DFT results

COS in R3m, rhombohedral was studied in rVV10, where its unit cell volume (hexagonal axes) equals 178.9 Å³, its number of atoms in the cell equals 9 and its volume per atom equals 19.88 Å³.
ZnHgSeTe in R3m was studied in PBE+D3(BJ), where its unit cell volume (hexagonal axes) equals 701.4 Å³ and its number of atoms in the cell equals 24.
BaSrMgWO6 in F-43m, cubic was studied in MS1, where its unit cell volume (Z = 4) equals 522.0 Å³.
FeCoNi2 in P4/mmm, tetragonal was studied in PBEsol, where its unit cell volume equals 42.28 Å³, its number of atoms in the cell equals 4 and its volume per atom equals 10.57 Å³.